Simulation summary

r2SCAN+U predicts that Mn₈AgLa₇O₂₄ in Pm3̄m has a silver electric field gradient (Vzz) of 0.00 ×10²¹ V/m², a manganese electric field gradient (Vzz) of 0.44 ×10²¹ V/m², a Mn quadrupolar asymmetry parameter ηQ of 0.00, a Mn NQCC (absolute value) of 3.53 MHz and a highest Mn NQR frequency of 1.06 MHz. HSE06 predicts that Al₅Pd₃ in Pmmm has a theoretical E_gap of 0.00 eV. HSE06 gives PtPd2 in P-3m1 (+3% biaxial strain in the (0001) plane, other dimensions held) a wavenumber of the lowest-lying optical phonon at the Brillouin zone centre (negative if imaginary) of 70.70 cm-1. HSE06 predicts that CrPo₂ in Pnnm has a theoretical E_gap of 0.00 eV.